When MgMo2O5 in Cmcm is calculated with r2SCAN+U, the elastic stiffness constant C44 is 61.5 GPa, the elastic stiffness constant C55 is 60.6 GPa and the elastic stiffness constant C66 is 33.8 GPa.

When BiSb3O9 in No. 11 is calculated with DFT (r2SCAN), the elastic stiffness constant C44 is 59.1 GPa, the elastic stiffness constant C55 is 111 GPa, the elastic stiffness constant C66 is 76.6 GPa, the elastic stiffness constant C15 is 7.6 GPa, the elastic stiffness constant C25 is 16.7 GPa and the elastic stiffness constant C35 is 10.8 GPa.

We ran r2SCAN+U on CrP4O12 in No. 15 and found that its elastic stiffness constant C46 is -3.9 GPa.

When CuAl6(PO4)4(OH)8·4H2O in No. 2 is calculated with DFT (r2SCAN), the elastic stiffness constant C24 is 15.5 GPa, the elastic stiffness constant C25 is 9.6 GPa, the elastic stiffness constant C26 is 29.1 GPa, the elastic stiffness constant C34 is 28.5 GPa, the elastic stiffness constant C35 is -7.5 GPa and the elastic stiffness constant C36 is 10.1 GPa.